Computed values

1. Cu3Co (R-3m, No. 166): RPA@PBEsol (remark: doubtful: it includes the strain energy of another functional's geometry) formation energy 0.13 eV per atom
2. In5P2As2Sb (C2, No. 5): MACE-MPA-0 (machine-learned potential) bulk modulus 55 GPa
3. YGaI4 (C2/m, No. 12), neutral iodine-site vacancy (next to 2 Ga and 1 Y), 36-atom cell: r2SCAN+rVV10 (remark: doubtful) net spin moment of the cell 1 μB
4. LaPtAu (C2/m, No. 12): r2SCAN colour CIELAB (L*) 72, colour CIELAB (a*) -1, colour CIELAB (b*) -2, colour CIELAB (C*) 2
5. crocoite (lead chromate): r2SCAN formation energy -1.76 eV per atom [observed: formation enthalpy -225.2 kcal/mol (single crystal, 298 K)]
6. SrRhZnSi2 (I-4m2): r2SCAN (remark: metallic, and in good metals electrons carry most of the heat) bulk over shear modulus 1.87, longitudinal sound speed 5.38 km/s, transverse sound speed 3.00 km/s, mean sound speed 3.34 km/s, Debye temperature 380 K, minimum lattice thermal conductivity 0.92 W/(m K)
7. zinc-blende Si0.5Ge0.5, vacancy-boron pair (V_{Ge}–B_{Si}), an ordered alloy: r2SCAN (remark: B_Si–v_Ge(-1) can rearrange into a lower defect; B_Si–v_Ge(-2) can rearrange into a lower defect) transition level above valence band (-1/-2) 0.77 eV
8. BaLu2Se4 (Pnma, No. 62): r2SCAN+rVV10 shifted to the HSE06 gap refractive index at long wavelengths 2.50, electronic permittivity 6.25, refractive index at 589 nm 2.66, birefringence at long wavelengths 0.052, birefringence at 589 nm 0.073, onset of direct absorption at 1 per μm 3.00 eV
9. rock-salt magnesium sulphide, substitutional chlorine impurity at the sulfur site: r2SCAN with HSE06 band edges (remark: further charges may be stable) transition level above valence band (+1/0) 3.78 eV, transition level below conduction band (+1/0) 0.02 eV
10. La3Co7C2 (R-3m, No. 166): r2SCAN volume 13.5 Å³ per atom
11. cubic perovskite SrNbO3 (Pm-3m), (210) surface: r2SCAN surface energy 1.41 J/m²
12. Y3Ag4Zn4 (Immm, No. 71): r2SCAN states at the Fermi level per eV per atom of its element (Y 4d) 1.24, states at the Fermi level per eV per atom of its element (Ag 4d) 0.053, states at the Fermi level per eV per atom of its element (Zn 3d) 0.010
13. ordered NiIn0.5Ga2.5 (Immm, No. 71): r2SCAN unscreened plasma energy of free electrons 5.91 eV, least unscreened plasma energy over polarisations 4.29 eV, lowest plasmon 14.47 eV, plasmonic quality −ε1/ε2 at 633 nm 0.28, sunlight absorbed by an opaque piece 32 %, daylight through a 10 nm film 17 %
14. rhombohedral Sb (0001) grown on cubic CaTe (100): r2SCAN+rVV10 (remark: this method failed a lab check: work of separation) work of separation 0.323 J/m²
15. WPd14Cu (P4/mmm, No. 123): r2SCAN interband ε2 (3 eV) 14, interband ε2 (5 eV) 5.6
16. BaTeF6 (P2_1/c, No. 14): r2SCAN field gradient Vzz (Ba) 5.35 ×10²¹ V/m², field gradient's asymmetry (Ba) 0.61, quadrupole coupling size (Ba) 30.5 MHz, highest NQR line (Ba) 16.2 MHz, field gradient Vzz (Te) -34.4 ×10²¹ V/m², field gradient's asymmetry (Te) 0.03
17. Pr3AsS5Cl2 (Cc, No. 9): r2SCAN mean phonon frequency (Pr) 108 cm-1, mean phonon frequency (As) 178 cm-1, mean phonon frequency (S) 233 cm-1, mean phonon frequency (Cl) 146 cm-1
18. lithium orthoantimonate (Li3SbO4) (P2/c, No. 13), lithium on the antimony site: r2SCAN with HSE06 band edges transition level above valence band (-2/-3) 3.02 eV, transition level below conduction band (-2/-3) 2.13 eV, transition level above valence band (-3/-4) 3.51 eV, transition level below conduction band (-3/-4) 1.64 eV
19. C6H8BrN3O2 (P21/c): r2SCAN+rVV10 field gradient Vzz (Br) 69.7 ×10²¹ V/m², field gradient's asymmetry (Br) 0.05, quadrupole coupling size (Br) 520 MHz, highest NQR line (Br) 260 MHz
20. CuMnV4O12 (C2, No. 5): r2SCAN+U electron density of states mass 2.8 m_e, effective density of conduction states at 300 K 1.2e+20 per cm³, distance to the next conduction band of its spin 1.18 eV, distance to the conduction bottom of the other spin 1.40 eV, hole mass 18 m_e, hole density of states mass 12 m_e
21. L12 Ni3Fe (Pm-3m, No. 221), +2.4% biaxial strain in the (001) plane: HSE06 lowest optical phonon at the zone centre (negative if imaginary) 192.6 cm⁻¹
22. Ta3Tc (P4/mmm, No. 123): r2SCAN volume 16.9 Å³ per atom
23. CsCl-type HfOs: r2SCAN+SOC (remark: The undoped crystal's own electrons and holes change the coefficient by 10 μV/K or more up to 10²¹ per cm³ at 300 K, up to 10²¹ at 600 K and up to 10²¹ at 900 K, and the second set's often at heavier doping and lower temperature too. Those values hang on the overlap, and on giving electrons and holes the same relaxation time. HSE06 gives these bands no gap) undoped Seebeck coefficient (300 K) 4 μV/K, undoped Seebeck coefficient (600 K) 9 μV/K, undoped Seebeck coefficient (900 K) 14 μV/K
24. cubic GaP (111)B contacted by fluorite-type PtIn2 (111): r2SCAN+rVV10 with HSE06 band edges (remark: this method failed a lab check: a barrier's change between two metals on one substrate) electron barrier 1.60 eV, hole barrier 0.61 eV
25. Sc3CoNi2 (P4/mmm): TASK net magnetic moment 0.16 μB per atom
26. Sc3BO6 (Cmc21): r2SCAN density 3.98 g/cm³, energy above competing phases 56 meV/atom, cohesive energy 7.04 eV/atom
27. C20H28NiS6 (P-1, No. 2): r2SCAN+rVV10 field gradient Vzz (Ni) -10.3 ×10²¹ V/m², field gradient's asymmetry (Ni) 0.95, quadrupole coupling size (Ni) 40.4 MHz, highest NQR line (Ni) 23.0 MHz
28. Ba3P14 (P21/c), electrons: HSE06+SOC Seebeck coefficient at 600 K (doping 1e+18 per cm³) -666 μV/K, Seebeck coefficient at 600 K (doping 1e+19 per cm³) -469 μV/K, Seebeck coefficient at 600 K (doping 1e+20 per cm³) -277 μV/K, Seebeck coefficient at 600 K (doping 1e+21 per cm³) -105 μV/K
29. Fe2P-type Pd2Si (10-10) grown on orthorhombic AlGaN2 (010) [wurtzite (10-10)]: r2SCAN+rVV10 shortest distance across 1.79 Å, interface dipole 0.272 eV
30. Sr5Bi2O2 (P4/mmm, No. 123): r2SCAN+SOC (remark: The undoped crystal's own electrons and holes change the coefficient by 10 μV/K or more up to 10¹⁸ per cm³ at 600 K and up to 10¹⁹ at 900 K, and the second set's often at heavier doping and lower temperature too. Those values hang on the gap, and on giving electrons and holes the same relaxation time. r2SCAN usually makes a gap too narrow. HSE06 gives these bands a gap of 0.63 eV) undoped carriers of each sign (300 K) 3.9e+14 per cm³, undoped carriers of each sign (600 K) 1.2e+17 per cm³, undoped carriers of each sign (900 K) 1.2e+18 per cm³
31. ordered Ba0.8Sr0.2Te (R-3m, No. 166), at 600 K: r2SCAN+rVV10 frequency below which heat is carried (50%) 49 cm-1, frequency below which heat is carried (90%) 85 cm-1
32. BaPoO3 (Imma, No. 74): r2SCANh volume 16.8 Å³ per atom